Computed values

| formula | symmetry | system | theory | slab thickness between the outermost non-H nuclei [Å] | smallest separation between two non-hydrogen atoms [Å] |
|---|---|---|---|---|---|
| SnGe5 | P21/m | (010)-oriented surface, 8.2 Å film with H-terminated surfaces | r2SCAN meta-GGA | 6.356 | 2.435 |